DFT results

We ran r2SCAN on Sc2NiIrIn4 [Amm2, #38] and found that its worst-axis ρ0λ is 20.9 ×10⁻¹⁶ Ω m². We ran r2SCAN on Sc3MgZn4 [I4/mmm, #139] and found that its worst-axis ρ0λ is 23.1 ×10⁻¹⁶ Ω m². We ran r2SCAN on Hf3CuZn3 [Imm2] and found that its worst-axis ρ0λ is 26.3 ×10⁻¹⁶ Ω m² and its current spin polarization is -1 %. We ran r2SCAN on ZrNb3Mn8 [Cm] and found that its worst-axis ρ0λ is 36.2 ×10⁻¹⁶ Ω m². We ran r2SCAN on La2Pt4GeSb3 [P-4m2, #115] and found that its worst-axis ρ0λ is 33.1 ×10⁻¹⁶ Ω m². When TiMo2B2 [P4/mbm, #127] is calculated with r2SCAN, the worst-axis ρ0λ is 26.0 ×10⁻¹⁶ Ω m². We ran r2SCAN on Hf5Ru6In [Immm, #71] and found that its worst-axis ρ0λ is 26.1 ×10⁻¹⁶ Ω m². We ran r2SCAN on FeIrGa [P-62m, #189] and found that its worst-axis ρ0λ is 22.1 ×10⁻¹⁶ Ω m² and its current spin polarization is 61 %. When Sr2FeZrO6 [P4/mmm] is calculated with r²SCAN+U, the worst-axis ρ0λ is 131 ×10⁻¹⁶ Ω m² and the current spin polarization is 100 %. When Mg2Pd3Ag [P-3m1, #164] is calculated with r2SCAN, the worst-axis ρ0λ is 16.1 ×10⁻¹⁶ Ω m². We ran r2SCAN on Ti3Zn2Al [P4/mmm, #123] and found that its worst-axis ρ0λ is 27.1 ×10⁻¹⁶ Ω m². When Y3FeAg [P21/m, #11] is calculated with r2SCAN, the worst-axis ρ0λ is 89.6 ×10⁻¹⁶ Ω m².